{"compound": "Al2SiO5", "space_group": "I41/amd, tetragonal", "system": "temperature: 300", "method": "Boltzmann equation in the hybrid HSE06", "orientationally averaged κ_ph at T = 300 K from the BTE with HSE06 force constants [W/(m K)]": 18.02, "κ_L along the lowest-κ_L direction (HSE06, 300 K) [W/(m K)]": 9.10, "κ_ph anisotropy ratio (max/min, 300 K, HSE06-BTE)": 2.47, "average phonon linewidth-to-frequency ratio at 300 K from the Boltzmann transport equation with HSE06 [%]": 1.65, "fractional contribution of the wave-like channel to κ_ph at T = 300 K (BTE, HSE06 force constants) [%]": 5.61, "observed": "Al2SiO5 (sillimanite, Pnma): thermal conductivity 9.1 W/(m K) (dense, approximate)"}
{"compound": "interface of In0.6875Al0.3125As with InP, pseudomorphic on InP(110)", "method": "HSE06 with spin–orbit coupling", "conduction-band edge of InP above that of In0.6875Al0.3125As [eV]": -0.008, "valence-band edge of In0.6875Al0.3125As above that of InP [eV]": 0.368, "calculated energy gap of In0.6875Al0.3125As [eV]": 1.024, "calculated energy gap of InP [eV]": 1.384}
{"compound": "In2CdF4", "space_group": "I4/mmm, tetragonal", "method": "LDA (VWN)", "m_h* (harmonic average over directions) [m0]": 0.763}
{"compound": "Na4IrSbO6", "space_group": "C2, monoclinic", "method": "DFT (r2SCAN)", "⟨V_Bader⟩(Na) [Å3]": 7.6, "⟨V_Bader⟩(Ir) [Å3]": 14.5, "⟨V_Bader⟩(Sb) [Å3]": 9.6, "⟨V_Bader⟩(O) [Å3]": 13.8}
{"compound": "La3Mg", "space_group": "Pm-3m, cubic", "method": "DFT (r2SCAN)", "real part of the dielectric function at 633 nm": -18, "imaginary part of the relative permittivity at 633 nm": 22}
{"compound": "D0a TaNi3(010)/tetragonal NaMgAs(001) interface", "method": "r²SCAN+rVV10", "remark": "this method failed a lab check: work of separation", "interfacial work of separation [J m-2]": 1.81}
{"compound": "ScPd5Al4", "space_group": "P4/mmm, tetragonal", "method": "DFT (r2SCAN)", "compression modulus [GPa]": 158}
{"compound": "ordered Fe2CoSn0.5Si0.5", "space_group": "P-4m2, tetragonal", "method": "DFT (r2SCAN)", "iron 3d occupation number per atom": 6.8, "E_F-referenced center of mass of the occupied Fe 3d partial DOS [eV]": -2.59, "cobalt 3d occupation number per atom": 8.0, "E_F-referenced center of mass of the occupied Co 3d partial DOS [eV]": -2.27, "tin 5s occupation number per atom": 1.4, "E_F-referenced center of mass of the occupied Sn 5s partial DOS [eV]": -9.11}
{"compound": "cubic ZrC(100)/bcc Mo(100) interface", "method": "r²SCAN+rVV10", "interfacial work of separation [J m-2]": 3.29, "closest atomic contact across the interface [angstrom]": 2.18, "ΔΦ (ZrC relative to Mo) [eV]": 0.0960}
{"compound": "Ti7WO16", "space_group": "P1, triclinic", "method": "DFT (r2SCAN)", "heat of formation [eV/atom]": -3.15}
{"compound": "Ba2GaAl2", "space_group": "C2/m, monoclinic", "method": "DFT (r2SCAN)", "elastic stiffness constant C46 [GPa]": -1.3}
{"compound": "SrAlGe", "space_group": "P-6m2, hexagonal", "method": "DFT (r2SCAN)", "dν/dP of the highest-wavenumber mode [cm-1/GPa]": 7.5, "Grüneisen parameter γ_i of the highest-wavenumber mode": 1.02, "γ_min for phonon modes with ω ≥ 50 cm-1": 1.02, "modulus of volume elasticity [GPa]": 49}